Simulation summary

Q: What does PBEsol give for SnSi2GeS8 (P2)?
A: The volume of the unit cell (12 atoms) is 329.3 Å³.

Q: What does HSE06 give for Li2HgZnSb2 (P-4m2)?
A: The volume of the unit cell is 133.7 Å³ and the number of formula units Z is 1.

Q: What does PBEsol give for RuIn3 (P42/mnm)?
A: The volume of the unit cell (Z = 4) is 352.8 Å³ and the volume per atom is 22.05 Å³.

Q: What does PBEsol give for Fe2Al (P-3m1)?
A: The volume of the unit cell is 35.35 Å³ and the number of formula units Z is 1.

Task: estimate the r2SCAN result for HfZr4N5 (I4/m).
Answer: volume of the unit cell 239.2 Å³ and number of formula units Z 2

Task: estimate the r2SCAN result for Pu4Se3S (Pm-3m).
Answer: volume of the unit cell 203.1 Å³ and number of formula units Z 1

Q: What does r2SCAN give for BaWTeO5F2 (P21/c)?
A: The volume of the unit cell (Z = 4) is 610.8 Å³.

Q: What does AM05 give for Cu2ZnSnS4 (I-42m)?
A: The volume of the unit cell (Z = 2) is 313.3 Å³.

Q: What does r2SCAN give for LiYbAs (P-6m2)?
A: The volume of the unit cell (3 atoms) is 60.90 Å³.

Q: What does r2SCAN+U+rVV10 give for MnHfBr6 (P-31c)?
A: The volume of the unit cell (16 atoms) is 476.0 Å³.

Q: What does r2SCAN give for TaRe2Al (Fm-3m)?
A: The volume of the unit cell (Z = 4) is 244.0 Å³.

Q: What does PBEsol give for LuGdTe2 (R-3m)?
A: The volume of the unit cell (hexagonal axes, Z = 3) is 332.1 Å³.

Task: estimate the PET-OMat-S (machine-learned potential) result for Ru3PtAl4 (R-3m).
Answer: volume of the unit cell (hexagonal axes, Z = 3) 328.0 Å³

Q: What does PET-OMat-S (machine-learned potential) give for La3In4Cl (I4/mcm)?
A: The volume of the unit cell is 912.3 Å³ and the number of atoms in the cell is 32.

Q: What does PBEsol give for Pb2GeS3 (Amm2)?
A: The volume of the unit cell (Z = 4) is 550.0 Å³.

Q: What does r2SCAN give for PdAg (P-6m2)?
A: The volume of the unit cell is 32.06 Å³, the number of atoms in the cell is 2 and the volume per atom is 16.03 Å³.